Ba2AgWO6 (I4/m, no. 87)
functional: r2SCAN
crystal density: 7.55 g/cm³
formation energy with respect to competing phases: 42 meV/atom
cohesion energy: 5.55 eV atom⁻¹

NaCl-type scandium phosphide
functional: r2SCAN
electronic DOS in a window of about ±0.2 eV centered on the Fermi energy: 0.104 states/eV per atom
ħω_p (directional average): 2.684 eV
direction-averaged resistivity scaling figure of merit (ρ0λ): 49.52 10⁻¹⁶ Ω m²

SnSi3 (P-4m2, no. 115), -0.75% (001) biaxial strain
functional: PBEsol
average volume per atom: 23.0 A^3/atom

EuRe4Si2 (Cmmm)
functional: PBE
total magnetic moment per atom: 0.00 μB per atom

B19 AuCd (Pmma)
functional: PET-OMAD-S (machine-learned potential)
Debye temperature ΘD from the average sound velocity: 166.9 K

Bi2SnTe4 (R-3m, no. 166)
functional: r²SCAN+rVV10
crystal density: 7.29 g/cm³
formation energy with respect to competing phases: 0 meV/atom
cohesion energy: 2.93 eV atom⁻¹
measured: density 7.49 g/cm³ (trigonal, calculated from lattice parameters)

ruthenium ditelluride (P2_1/m, no. 11)
functional: r²SCAN+rVV10
formation energy per atom: -0.26 eV atom⁻¹
measured: RuTe2 (pyrite type, Pa-3): formation enthalpy -179 kJ/mol, or -0.618 eV/atom (298 K)

CsNa2As (Pmmn, no. 59)
functional: r²SCAN+rVV10
calculated Eg: 0.59 eV